Compound, Method, Density [g/cm³], Number density [atoms/nm³], Mean coordination of the cations
amorphous Si0.57Mg0.43OxNy (N/(N+O) = 0.33), a learned potential, 2.761, 82.823, 4.337